Simulation summary

We ran DFT (r2SCAN) on Fr2Na2IrO4 [C2/m, #12] and found that its net spin moment is 0.00 Bohr magnetons per atom.